First-principles data

We ran DFT (r2SCAN) on perovskite CaRuO3 and found that its cell volume V (Z = 4) is 226.6 Å³ and its volume per atom is 11.33 Å³.

We ran mBEEF on trigonal strontium cadmium hydride Sr2CdH6 in P-3m1 and found that its unit cell volume (Z = 1) is 118.3 Å³.

We ran DFT (r2SCAN) on orthorhombic Pt7Zn12 intermetallic in Pbam and found that its unit-cell volume (38 atoms) is 555.9 Å³.

When orthorhombic lithium mercury telluride Li2Hg2Te3 in Imm2 is calculated with DFT (r2SCAN), the cell volume (14 atoms) is 423.4 Å³ and the volume per atom is 30.24 Å³.

We ran DFT (r2SCAN) on trigonal scandium cobalt zinc germanide ScCo2ZnGe2 in P-3m1 and found that its unit cell volume (Z = 1) is 85.69 Å³ and its volume per atom is 14.28 Å³.

When orthorhombic tantalum niobium molybdenum sulfide TaNb2MoS8 in Pmm2 is calculated with r²SCAN+D3(BJ), the unit cell volume (Z = 1) is 229.4 Å³.

We ran MACE-MPA-0+D3(BJ) (machine-learned potential) on Cu2O in Pn-3m and found that its volume of the unit cell is 76.59 Å³ and its number of formula units Z is 2.

When tetragonal strontium platinum hydride Sr2PtH4 in I4/mmm is calculated with DFT (PBEsol), the unit cell volume (14 atoms) is 197.1 Å³ and the volume per atom is 14.08 Å³.

When rhombohedral nickel bromide NiBr3 in R-3 is calculated with r²SCAN+U+rVV10, the volume of the unit cell (hexagonal axes, Z = 6) is 606.2 Å³.

We ran DFT (PBEsol) on hexagonal palladium sulfide PdS in P63/mmc and found that its cell volume V (4 atoms) is 62.88 Å³.

When trigonal aluminum sulfide Al2S3 in P-3m1 is calculated with PBE+D3(BJ), the conventional cell volume is 90.74 Å³ and the number of atoms in the cell is 5.

When trigonal MgZrTeO6 in P312 is calculated with DFT (r2SCAN), the cell volume V (9 atoms) is 108.6 Å³.

We ran DFT (r2SCAN) on orthorhombic Nb2Ru5Co intermetallic in Pmmm and found that its volume of the conventional unit cell is 112.8 Å³ and its number of atoms in the cell is 8.

When V2Cr3 in I4/mmm is calculated with MACE-MPA-0 (machine-learned potential), the cell volume is 123.7 Å³, the number of formula units Z is 2 and the volume per atom is 12.37 Å³.

When CsBaLuTe3 in Cmcm is calculated with DFT (PBE), the unit-cell volume is 1219 Å³ and the number of formula units Z is 4.

When B32 LiGa is calculated with DFT (PBE), the volume of the unit cell is 249.0 Å³, the number of formula units Z is 8 and the volume per atom is 15.56 Å³.

We ran DFT (r2SCAN) on triclinic Zr6Pd5Zn intermetallic in P-1 and found that its cell volume V (12 atoms) is 224.2 Å³.

When tetragonal calcium copper arsenide CaCu6As2 in P4/mmm is calculated with DFT (PBEsol), the unit-cell volume is 134.1 Å³ and the number of formula units Z is 1.

When hexagonal Ca3Ag3As2P in P-6 is calculated with DFT (PBEsol), the unit cell volume (Z = 1) is 180.9 Å³ and the volume per atom is 20.10 Å³.

We ran DFT (r2SCAN) on hexagonal barium magnesium germanide BaMgGe in P63/mmc and found that its cell volume V (6 atoms) is 185.6 Å³ and its volume per atom is 30.94 Å³.

We ran DFT (r2SCAN) on tetragonal NiSn4 intermetallic in I41/amd and found that its unit cell volume is 473.0 Å³ and its number of formula units Z is 4.

When trigonal TiMo5 intermetallic in P-3m1 is calculated with hybrid DFT (HSE06), the conventional cell volume is 92.04 Å³ and the number of atoms in the cell is 6.

We ran r²SCAN+rVV10 on rhombohedral YHI in R-3m and found that its volume of the conventional unit cell (hexagonal axes) is 417.8 Å³ and its number of atoms in the cell is 18.

We ran DFT (r2SCAN) on cubic Se in Pm-3m and found that its unit cell volume is 22.22 Å³ and its number of atoms in the cell is 1.